Calculated properties

According to r2SCAN+rVV10, La2YScSb4 (P2/m, no. 10) has an absorption cross section per particle volume (C_abs/V) for a small sphere immersed in water, 400 to 700 nm of 12 μm²/μm³ and an absorption cross section per particle volume (C_abs/V) for a small sphere immersed in water, 700 to 1350 nm of 4.8 μm²/μm³.
At the r2SCAN+rVV10 level, SrRuP (P4/nmm) shows an E_form of -0.94 eV atom⁻¹.